Compound & Space group & Theory & Result \\
\hline
Pt2Ge & I4/mmm & SevenNet-l3i5 (machine-learned potential) & unit-cell volume 104.4 Å³; number of formula units Z 2 \\
BaZnOS (barium zinc oxysulfide) & Cmcm, #63 & RPBE & unit-cell volume 333.1 Å³; number of atoms in the cell 16; volume per atom 20.82 Å³ \\
Al5B2P2Sb5 & R3m, #160 & PET-MAD-S 1.6 (machine-learned potential) & unit-cell volume (hexagonal axes, Z = 3) 997.9 Å³ \\
Ni2Ag4Ti2B & I4/mmm, #139 & r2SCAN+rVV10 & unit-cell volume (18 atoms) 263.5 Å³ \\
Zn2SnRb2Te4 & C2/m, #12 & PBEsol & unit-cell volume (Z = 2) 595.0 Å³ \\
Ge2Hf3C3Sn2 & R3m & LDA & unit-cell volume (hexagonal axes) 554.4 Å³; number of atoms in the cell 30; volume per atom 18.48 Å³ \\
InB3N4 & P-6m2, #187 & LDA & unit-cell volume (8 atoms) 91.34 Å³ \\
Ga2AlAs3 & P3m1 & PBEsol & unit-cell volume 136.7 Å³; number of formula units Z 1 \\
MgHf2Ta2N6H2 & R-3m & r²SCAN & unit-cell volume (hexagonal axes) 401.3 Å³; number of atoms in the cell 39; volume per atom 10.29 Å³ \\
UBaLiN3 & Cmcm, #63 & r2SCAN+rVV10 & unit-cell volume (Z = 4) 357.1 Å³; volume per atom 14.88 Å³ \\
Ca7Si3O & Cmcm & r²SCAN & unit-cell volume 1142 Å³; number of formula units Z 4 \\
Au2RhBa & R-3m, #166 & HSE03+SOC & unit-cell volume (hexagonal axes) 303.1 Å³; number of formula units Z 3 \\
NbI2 (niobium diiodide) & F-43m, #216 & r2SCAN+rVV10 & unit-cell volume 1411 Å³; number of formula units Z 16; volume per atom 29.39 Å³ \\
cuprite-type silver oxide & Pn-3m, #224 & PBEsol & unit-cell volume (Z = 2) 105.4 Å³; volume per atom 17.57 Å³ \\
CoP3 & Im-3 & HSE06 & unit-cell volume 449.0 Å³; number of atoms in the cell 32; volume per atom 14.03 Å³ \\
Ir2Pt2Cu3 & P-1 & PBEsol & unit-cell volume (7 atoms) 93.61 Å³ \\